## RbCaBr₂Cl [P4/mbm]
r²SCAN+rVV10 results
electron DOS mass m_de: 0.38 mₑ
N_C (300 K): 6e+18 cm^-3
energy separation between the two lowest conduction bands: 0.37 eV
hole mass: 2.6 mₑ
effective hole mass for density of states calculations: 5.0 mₑ
effective valence band density of states (300 K): 2.8e+20 cm^-3

## ordered NaAlSe₀.₅S₁.₅ [C2]
r²SCAN results
electron DOS mass m_de: 0.29 mₑ
N_C (300 K): 4e+18 cm^-3
energy separation between the two lowest conduction bands: 0.32 eV
hole mass: 2.1 mₑ
effective hole mass for density of states calculations: 2.7 mₑ
effective valence band density of states (300 K): 1.1e+20 cm^-3

## C₄₀H₂₈CuN₂O₆ [P1̄]
r²SCAN+rVV10 results
electron DOS mass m_de: 12 mₑ
N_C (300 K): 1e+21 cm^-3
energy difference from the first conduction band to the next with the same spin: 0.06 eV
ΔE from CBM to opposite-spin CBM: 0.07 eV
effective hole mass for density of states calculations: 8.0 mₑ
effective valence band density of states (300 K): 5.7e+20 cm^-3

## C₁₆H₁₂Br₂CuN₂O₂ [P1̄]
r²SCAN+rVV10 results
electron DOS mass m_de: 19 mₑ
N_C (300 K): 2.1e+21 cm^-3
energy difference from the first conduction band to the next with the same spin: 0.25 eV
effective hole mass for density of states calculations: 18 mₑ
effective valence band density of states (300 K): 1.9e+21 cm^-3
spacing between the uppermost valence band and the next one of like spin: 0.06 eV

## NaPbCrCl6 [P-31c]
r²SCAN+U+rVV10 results
electron DOS mass m_de: 8.2 mₑ
N_C (300 K): 5.9e+20 cm^-3
energy difference from the first conduction band to the next with the same spin: 0.00 eV
ΔE from CBM to opposite-spin CBM: 1.33 eV
hole mass: 6.9 mₑ
effective hole mass for density of states calculations: 7.5 mₑ

## Cr2MoSiO6 [P1]
r²SCAN+U results
electron DOS mass m_de: 4.1 mₑ
N_C (300 K): 2.1e+20 cm^-3
energy difference from the first conduction band to the next with the same spin: 0.24 eV
ΔE from CBM to opposite-spin CBM: 0.71 eV
hole mass: 2.2 mₑ
effective hole mass for density of states calculations: 1.5 mₑ

## Y₆Al₂SiS₁₄ [P3]
r²SCAN results
electron DOS mass m_de: 2.9 mₑ
N_C (300 K): 1.2e+20 cm^-3
energy separation between the two lowest conduction bands: 0.12 eV
hole mass: 2.6 mₑ
effective hole mass for density of states calculations: 4.1 mₑ
effective valence band density of states (300 K): 2.1e+20 cm^-3

## InGeBr₃ [Cmcm]
r²SCAN+rVV10 results
electron DOS mass m_de: 0.50 mₑ
N_C (300 K): 9e+18 cm^-3
energy separation between the two lowest conduction bands: 0.32 eV
hole mass: 0.65 mₑ
effective hole mass for density of states calculations: 1.4 mₑ
effective valence band density of states (300 K): 4e+19 cm^-3

## FrHgPuSe₃ [Cmcm]
r²SCAN+rVV10 results
electron DOS mass m_de: 4.8 mₑ
N_C (300 K): 2.7e+20 cm^-3
energy difference from the first conduction band to the next with the same spin: 0.03 eV
ΔE from CBM to opposite-spin CBM: 0.15 eV
hole mass: 1.2 mₑ
effective hole mass for density of states calculations: 1.0 mₑ

## ordered In₀.₅Ga₀.₅PS₄ [P222]
r²SCAN+rVV10 results
electron DOS mass m_de: 6.8 mₑ
N_C (300 K): 4.4e+20 cm^-3
energy separation between the two lowest conduction bands: 0.14 eV
hole mass: 1.7 mₑ
effective hole mass for density of states calculations: 1.6 mₑ
effective valence band density of states (300 K): 4.9e+19 cm^-3

## BaCa₂F₈ [C2/m]
r²SCAN results
electron DOS mass m_de: 22 mₑ
N_C (300 K): 2.5e+21 cm^-3
hole mass: 5.7 mₑ
effective hole mass for density of states calculations: 14 mₑ
effective valence band density of states (300 K): 1.3e+21 cm^-3
ΔE(VB1–VB2): 0.01 eV

## Ca₂AgWO₆ [P2₁/c]
r²SCAN results
electron DOS mass m_de: 3.0 mₑ
N_C (300 K): 1.3e+20 cm^-3
energy difference from the first conduction band to the next with the same spin: 0.00 eV
hole mass: 3.0 mₑ
effective hole mass for density of states calculations: 8.4 mₑ
effective valence band density of states (300 K): 6.1e+20 cm^-3

## La₂GdAuO₆ [P1̄]
r²SCAN results
electron DOS mass m_de: 2.3 mₑ
N_C (300 K): 8.8e+19 cm^-3
energy difference from the first conduction band to the next with the same spin: 0.22 eV
hole mass: 1.9 mₑ
effective hole mass for density of states calculations: 1.8 mₑ
effective valence band density of states (300 K): 6.1e+19 cm^-3

## 18R-ZnS [R3m]
r²SCAN results
electron DOS mass m_de: 0.20 mₑ
N_C (300 K): 2.2e+18 cm^-3
energy separation between the two lowest conduction bands: 0.77 eV
hole mass: 1.1 mₑ
effective hole mass for density of states calculations: 1.8 mₑ
effective valence band density of states (300 K): 6.2e+19 cm^-3
experiment: ZnS (phase not stated): hole mass = 0.58 m_e (300 K, zincblende and wurtzite not distinguished)

## Ca₂NbWO₆ [P2₁/c]
r²SCAN+U results
electron DOS mass m_de: 1.8 mₑ
N_C (300 K): 6.1e+19 cm^-3
energy difference from the first conduction band to the next with the same spin: 0.27 eV
hole mass: 3.6 mₑ
effective hole mass for density of states calculations: 5.0 mₑ
effective valence band density of states (300 K): 2.8e+20 cm^-3

## K2MoOCl5 [I4mm]
r²SCAN+U+rVV10 results
electron DOS mass m_de: 4.9 mₑ
N_C (300 K): 2.7e+20 cm^-3
energy difference from the first conduction band to the next with the same spin: 0.03 eV
hole mass: 1.6 mₑ
effective hole mass for density of states calculations: 4.7 mₑ
effective valence band density of states (300 K): 2.6e+20 cm^-3

## Cs2KAmCl6 [Fm-3m]
r²SCAN+rVV10 results
electron DOS mass m_de: 5.3 mₑ
N_C (300 K): 3.1e+20 cm^-3
energy difference from the first conduction band to the next with the same spin: 3.28 eV
ΔE from CBM to opposite-spin CBM: 2.56 eV
hole mass: 33 mₑ
effective hole mass for density of states calculations: 12 mₑ

## C₉H₈ClNO₃ [P1̄]
r²SCAN+rVV10 results
electron DOS mass m_de: 5.9 mₑ
N_C (300 K): 3.6e+20 cm^-3
energy separation between the two lowest conduction bands: 0.11 eV
hole mass: 6.7 mₑ
effective hole mass for density of states calculations: 6.2 mₑ
effective valence band density of states (300 K): 3.8e+20 cm^-3

## FrNa5As2 [Immm]
r²SCAN+rVV10 results
electron DOS mass m_de: 0.087 mₑ
N_C (300 K): 6.4e+17 cm^-3
energy separation between the two lowest conduction bands: 1.67 eV
hole mass: 1.2 mₑ
effective hole mass for density of states calculations: 3.3 mₑ
effective valence band density of states (300 K): 1.5e+20 cm^-3

## Tl₂U₂S₅ [Cmce]
r²SCAN+rVV10 results
electron DOS mass m_de: 9.3 mₑ
N_C (300 K): 7.1e+20 cm^-3
energy difference from the first conduction band to the next with the same spin: 0.03 eV
hole mass: 5.5 mₑ
effective hole mass for density of states calculations: 3.6 mₑ
effective valence band density of states (300 K): 1.7e+20 cm^-3

## Tl₂UO₂(TeO₃)₂ [P2₁/c]
r²SCAN+rVV10 results
electron DOS mass m_de: 30 mₑ
N_C (300 K): 4.1e+21 cm^-3
energy separation between the two lowest conduction bands: 0.00 eV
hole mass: 3.4 mₑ
effective hole mass for density of states calculations: 2.7 mₑ
effective valence band density of states (300 K): 1.1e+20 cm^-3

## Ra3MnTa2O9 [P-3m1]
r²SCAN+U results
electron DOS mass m_de: 1.2 mₑ
N_C (300 K): 3.5e+19 cm^-3
energy difference from the first conduction band to the next with the same spin: 0.11 eV
hole mass: 1.7 mₑ
effective hole mass for density of states calculations: 6.2 mₑ
effective valence band density of states (300 K): 3.9e+20 cm^-3

## Rb₂PrTmS₄ [P2/m]
r²SCAN+rVV10 results
electron DOS mass m_de: 0.98 mₑ
N_C (300 K): 2.4e+19 cm^-3
energy separation between the two lowest conduction bands: 0.03 eV
hole mass: 0.91 mₑ
effective hole mass for density of states calculations: 1.6 mₑ
effective valence band density of states (300 K): 5.2e+19 cm^-3

## Ag₂NiCrF₇ weberite
r²SCAN+U results
electron DOS mass m_de: 3.6 mₑ
N_C (300 K): 1.7e+20 cm^-3
energy difference from the first conduction band to the next with the same spin: 0.24 eV
ΔE from CBM to opposite-spin CBM: 0.24 eV
hole mass: 7.9 mₑ
effective hole mass for density of states calculations: 5.2 mₑ

## K₄CaUSi₄O₁₄ [P4̄n2]
r²SCAN results
electron DOS mass m_de: 30 mₑ
N_C (300 K): 4.2e+21 cm^-3
energy separation between the two lowest conduction bands: 0.00 eV
hole mass: 18 mₑ
effective hole mass for density of states calculations: 18 mₑ
effective valence band density of states (300 K): 1.9e+21 cm^-3

## LiPuBr₆ [C2/m]
r²SCAN+rVV10 results
electron DOS mass m_de: 25 mₑ
N_C (300 K): 3e+21 cm^-3
energy difference from the first conduction band to the next with the same spin: 0.01 eV
hole mass: 3.5 mₑ
intralayer hole effective mass: 2.9 mₑ
effective hole mass for density of states calculations: 5.2 mₑ

## Ba₂NdPaO₆ [Fm3̄m]
r²SCAN results
electron DOS mass m_de: 39 mₑ
N_C (300 K): 6.1e+21 cm^-3
energy separation between the two lowest conduction bands: 0.27 eV
hole mass: 0.93 mₑ
effective hole mass for density of states calculations: 12 mₑ
effective valence band density of states (300 K): 1.1e+21 cm^-3

## bismuth metaphosphate [C222₁]
r²SCAN results
electron DOS mass m_de: 5.7 mₑ
N_C (300 K): 3.4e+20 cm^-3
energy separation between the two lowest conduction bands: 0.00 eV
hole mass: 9.0 mₑ
effective hole mass for density of states calculations: 19 mₑ
effective valence band density of states (300 K): 2.1e+21 cm^-3

## Mg₃FeCr₈O₁₆ [P1]
r²SCAN+U results
electron DOS mass m_de: 3.4 mₑ
N_C (300 K): 1.6e+20 cm^-3
energy difference from the first conduction band to the next with the same spin: 0.04 eV
hole mass: 33 mₑ
effective hole mass for density of states calculations: 13 mₑ
effective valence band density of states (300 K): 1.2e+21 cm^-3

## sanguite (potassium copper trichloride)
r²SCAN results
electron DOS mass m_de: 18 mₑ
N_C (300 K): 1.9e+21 cm^-3
energy difference from the first conduction band to the next with the same spin: 0.00 eV
hole mass: 9.4 mₑ
effective hole mass for density of states calculations: 13 mₑ
effective valence band density of states (300 K): 1.1e+21 cm^-3

## Rb₂Ag₂SnCl₆ [C2/m]
r²SCAN+rVV10 results
electron DOS mass m_de: 0.74 mₑ
N_C (300 K): 1.6e+19 cm^-3
energy separation between the two lowest conduction bands: 0.83 eV
hole mass: 1.0 mₑ
effective hole mass for density of states calculations: 1.8 mₑ
effective valence band density of states (300 K): 6e+19 cm^-3

## Y3Ag3ZrSe8 [R-3m]
r²SCAN+rVV10 results
electron DOS mass m_de: 2.0 mₑ
N_C (300 K): 6.8e+19 cm^-3
energy separation between the two lowest conduction bands: 0.00 eV
hole mass: 0.59 mₑ
effective hole mass for density of states calculations: 3.7 mₑ
effective valence band density of states (300 K): 1.8e+20 cm^-3